First-principles data

According to r2SCAN, Sr5Si2N6 (C2/c) has a conventional cell volume of 862.7 Å³ and a number of formula units Z of 4.
According to HSE06, GeMg₂Se₆Sn (#146) has a cell volume (hexagonal axes) of 701.4 Å³ and a number of formula units Z of 3.
According to r2SCAN, γ′-AlNi₃ has a cell volume V (4 atoms) of 44.08 Å³.
At the r2SCAN level, FeO₃Sm (#161) shows a unit cell volume (hexagonal axes, Z = 6) of 349.5 Å³ and a volume per atom of 11.65 Å³.